First-principles data

LAK gives BaCaBiBr (space group R-3m) a volume per atom of 41.3 Å3/atom.
r2SCAN predicts that LaCrFeC₂ (space group I4̄m2, No. 119) has a μ_0M of 0.49 T and a spin polarization P at the Fermi energy of -22 %.
r2SCAN predicts that MnAu₂Zn₃ (space group Cmmm, No. 65) has a net magnetization of 0.00 μ_B/atom.
r²SCAN+rVV10 gives CsNaHfS₃ (space group Cmcm, No. 63) an electron band mass of 0.61 mₑ.